Computed values

[LDA] SnSi₂ (space group P3m1): cell volume V = 283.6 Å³, number of atoms in the cell = 12
[GFN1-xTB (tight binding)] InAlP2 (space group F-43m): cell volume V = 1524 Å³, number of formula units Z = 16
[Stillinger-Weber (force field)] CdZnS₂ (space group R3m): cell volume V (hexagonal axes) = 265.9 Å³, number of formula units Z = 3
[PBEsol] GeBi₂Te₄ (space group I-4m2): cell volume V (14 atoms) = 453.5 Å³, volume per atom = 32.39 Å³
[r2SCAN] ScSnH (space group P-6m2): cell volume V (3 atoms) = 48.84 Å³
[r²SCAN+U] CuHfO₃ (space group P6₃mc): cell volume V (Z = 2) = 115.1 Å³
[r²SCANh] Sr₂₄TiGe₇O₄₀ (space group Imm2): cell volume V = 2127 Å³, number of atoms in the cell = 144, volume per atom = 14.77 Å³
[r2SCAN] SrPb2N2 (space group P-3m1): cell volume V (Z = 1) = 105.5 Å³
[SevenNet-l3i5 (machine-learned potential)] Mo₄Cr (space group I4/m): cell volume V = 151.2 Å³, number of formula units Z = 2, volume per atom = 15.12 Å³
[r2SCAN] Mo5W (space group Cmmm): cell volume V = 188.2 Å³, number of formula units Z = 2
[BLYP] Ca3PBrCl2 (space group P4/mmm): cell volume V = 202.0 Å³, number of formula units Z = 1, volume per atom = 28.85 Å³
[HSE06] Hf₂Zn₃Si (space group Fmmm): cell volume V = 786.4 Å³, number of formula units Z = 8